Crystal; Space group; Functional; Interband ε2 (0.5 eV); Interband ε2 (0.75 eV); Interband ε2 (1 eV); Interband ε2 (1.25 eV); Interband ε2 (1.5 eV); Interband ε2 (2 eV)
intermetallic LaPtZn; P-62m, hexagonal; r²SCAN; 88; 51; 36; 24; 21; 18